Simulation summary

compound, space group, case, functional, result
Sc₂Nb₅Ga₃Al₂₀, Amm2, (001) surface plane, RPBE, Ead of H using RPBE -0.21 eV; Ead of N using RPBE -0.96 eV; ΔE_H* − ΔE_N* (RPBE) 0.75 eV
TiAuAl₂, P4/mmm, "(111) surface plane, slab: large", RPBE, Ead of H using RPBE -0.35 eV; ΔE_ads(OH) at the RPBE level -1.275 eV; ΔE(*H) − ΔE(*OH) (GGA-RPBE) 0.92 eV
PdInSe₂, R3̄m, "(011̄2) surface plane, slab: large", RPBE, Ead of H using RPBE 0.52 eV; ΔE_ads(OOH) at the RPBE level 3.44 eV; ΔE(*H) − ΔE(*OOH) (GGA-RPBE) -2.92 eV